Calculated properties

When TiSi$_{4}$C$_{5}$ (No. 119) is calculated with GGA-PBEsol, the volume of the conventional unit cell (20 atoms) is 217.1 Å³ and the volume per atom is 10.85 Å³.
When Ir4GaAl3 (P4/mmm) is calculated with r²SCAN, the unit-cell volume (8 atoms) is 108.1 Å³.
When HfZr$_{5}$VSb$_{2}$ (No. 38) is calculated with MACE-MPA-0 (machine-learned potential), the cell volume (18 atoms) is 389.4 Å³.
We ran r2SCAN+rVV10 on TiAu3 (Pm-3m) and found that its unit cell volume (4 atoms) is 69.43 Å³ and its volume per atom is 17.36 Å³.
When D03-ordered triiron aluminide is calculated with LDA, the cell volume V (16 atoms) is 174.1 Å³.
We ran r²SCAN on Ag$_{2}$BaTe$_{2}$ (No. 62) and found that its volume of the conventional unit cell is 607.4 Å³ and its number of formula units Z is 4.
We ran PET-OMat-S (machine-learned potential) on TaSnSi (P3212) and found that its unit-cell volume is 161.0 Å³ and its number of formula units Z is 3.
When CoNi$_{2}$B$_{3}$ (No. 38) is calculated with PET-OMat-S (machine-learned potential), the unit cell volume (Z = 4) is 190.8 Å³.
We ran SevenNet-l3i5+D3(BJ) (machine-learned potential) on Cd$_{4}$OSe$_{3}$ (No. 31) and found that its volume of the unit cell is 400.6 Å³, its number of atoms in the cell is 16 and its volume per atom is 25.04 Å³.
We ran r2SCAN+U on CuMg$_{2}$V$_{2}$O$_{8}$ (No. 14) and found that its unit cell volume (Z = 2) is 287.3 Å³.
When rock-salt lithium bromide (No. 225) is calculated with PET-OMat-S (machine-learned potential), the cell volume (Z = 4) is 167.1 Å³.
When Ba$_{2}$H$_{3}$I (No. 164) is calculated with r²SCAN, the unit-cell volume is 142.7 Å³ and the number of atoms in the cell is 6.
We ran GGA-PBEsol on VCr$_{5}$Si$_{2}$ (No. 115) and found that its volume of the conventional unit cell (8 atoms) is 90.60 Å³.
We ran B3LYP on MgCd$_{2}$Zn$_{3}$O$_{6}$ (No. 156) and found that its volume of the unit cell is 164.9 Å³, its number of formula units Z is 1 and its volume per atom is 13.74 Å³.
We ran GGA-PBEsol on CoAg$_{2}$Cu$_{2}$Al$_{5}$ (No. 8) and found that its cell volume V is 293.5 Å³ and its number of atoms in the cell is 20.
When HfRhSi (No. 62) is calculated with GGA-PBEsol, the volume of the unit cell is 184.8 Å³ and the number of atoms in the cell is 12.
When In$_{4}$Sb$_{2}$S$_{9}$ (No. 165) is calculated with HSE06, the conventional cell volume (30 atoms) is 698.4 Å³ and the volume per atom is 23.28 Å³.
When Ga$_{4}$Al$_{2}$N$_{3}$As$_{3}$ (No. 156) is calculated with r²SCAN, the volume of the unit cell is 196.4 Å³ and the number of atoms in the cell is 12.
We ran r²SCAN on ordered Ta$_{0.5}$Nb$_{0.5}$Zn (No. 123) and found that its volume of the conventional unit cell (4 atoms) is 63.19 Å³ and its volume per atom is 15.80 Å³.
When Hf2MoAu (P4/mmm) is calculated with PET-MAD-S 1.6 (machine-learned potential), the cell volume V (4 atoms) is 74.97 Å³.
We ran r2SCAN0 on monoclinic arsenic telluride and found that its cell volume (Z = 4) is 619.8 Å³ and its volume per atom is 30.99 Å³.
When Zr$_{3}$NbO$_{3}$NS$_{4}$ (No. 4) is calculated with r²SCAN, the conventional cell volume is 367.2 Å³ and the number of atoms in the cell is 24.
We ran PET-OMat-S (machine-learned potential) on MgGePb$_{2}$N$_{4}$ (No. 40) and found that its cell volume V (Z = 4) is 506.8 Å³.
When SrAgO$_{2}$ (No. 12) is calculated with r²SCAN, the cell volume is 246.6 Å³ and the number of atoms in the cell is 16.